According to DFT-r2SCAN, Sn5O(PO4)6 (R-3) has a hole mass (in the ab plane) of 9.6 m_e and a hole mass (along c) of 7.2 m_e.
At the DFT-r2SCAN level, Na₄NpS₅ (I4/m) shows a hole mass (in the ab plane) of 9.1 m_e and a hole mass (along c) of 13 m_e.
According to r2SCAN+rVV10, C₁₂H₁₂CoS (C2) has a hole mass (along b) of 3.1 m_e.
At the r2SCAN+U level, CaLaCoFeO₆ (Pc) shows a hole mass (at 4° from a) of 0.44 m_e, a hole mass (along b) of 0.56 m_e and a hole mass (at 4° from the normal to the ab plane) of 1.1 m_e.
According to r2SCAN+rVV10, Ba₅P₂O₂ (Ima2) has a hole mass (along a) of 1.1 m_e, a hole mass (along c) of 2.1 m_e and a hole mass (along b) of 4.1 m_e.
According to DFT-r2SCAN, LiCa₂NSe (P4/mmm) has a hole mass (in the ab plane) of 0.51 m_e and a hole mass (along c) of 8.0 m_e.
According to r2SCAN+U, V(PO4)F (P-1) has a hole mass (at 26° from a) of 4.2 m_e and a hole mass (at 8° from [10−1]) of 7.8 m_e.
According to r2SCAN+U, Ba2BiFeO5 (Cmc21) has a hole mass (along a) of 2.8 m_e, a hole mass (along c) of 7.4 m_e and a hole mass (along b) of 26 m_e.